Simulation summary

r2SCAN meta-GGA predicts that Pt3Cu6Au [P21/m] has an avg. Bader charge (Pt) of -0.48 e, an avg. Bader charge (Cu) of 0.31 e and an avg. Bader charge (Au) of -0.43 e.